First-principles data

Q: What does r²SCAN give for Sc2CrC3 (Pbam)?
A: The principal EFG component Vzz at the Cr site is -4.33 ×10²¹ V/m², the Cr-site field-gradient asymmetry parameter is 0.90, the size of the Cr NMR quadrupolar coupling CQ is 15.7 MHz and the highest NQR transition frequency for Cr is 8.84 MHz.

Q: What does r²SCAN with HSE06 band edges give for Bi on Ga's site in BiGaTeO6 (P312) (remark: further charges may be stable)?
A: The (+2/0) defect level above the top of the valence band is 1.21 eV and the (+2/0) defect level below the bottom of the conduction band is 2.38 eV.

Q: What does r²SCAN with HSE06 band edges give for V_{Se} in SrAgScSe3 (Pnma) (site 4c at 0.12 0.25 0.87, in the growth that favours it most) (remark: further charges may be stable)?
A: The E_f(q = +2, EF = E_VBM) is 1.20 eV, the E_f(q = +1, EF = E_VBM) is 1.53 eV and the E_f(q = 0, EF = E_VBM) is 1.67 eV.

Task: estimate the HSE result for Ta_{i} in M-terbium orthotantalate (remark: further charges may be stable; 4f levels left out).
Answer: (+5/+4) defect level above the top of the valence band 2.95 eV, (+5/+4) defect level below the bottom of the conduction band 2.76 eV, (+4/+3) defect level above the top of the valence band 2.97 eV, (+4/+3) defect level below the bottom of the conduction band 2.73 eV, (+3/+1) defect level above the top of the valence band 3.67 eV and (+3/+1) defect level below the bottom of the conduction band 2.04 eV

Task: estimate the HSE result for a random solid solution of SnO0.744S1.256 (P-3m1) (remark: The cell didn't keep the structure that is given, since its atoms lie 0.36 Å (rms) from their sites, so its values are those of a distorted form).
Answer: calculated energy gap including spin-orbit interaction 2.75 eV

Task: estimate the r²SCAN+rVV10 result for LaYCu2Bi4 (P4mm).
Answer: Re εr at 633 nm wavelength 5.7 and imaginary part of the dielectric function at 633 nm 20

Task: estimate the r²SCAN+rVV10 with HSE06 band edges result for Br_{Se} in barium diselenide (C2/c).
Answer: (+1/−1) defect level above the top of the valence band 0.66 eV and (+1/−1) defect level below the bottom of the conduction band 0.98 eV

Q: What does r²SCAN give for BaZn4Ge3 (P4/mmm)?
A: The Ba-5d N(EF) per eV per Ba atom is 0.16, the Zn-3d N(EF) per eV per Zn atom is 0.011, the Ge-4s N(EF) per eV per Ge atom is 0.017 and the Ge-4p N(EF) per eV per Ge atom is 0.36.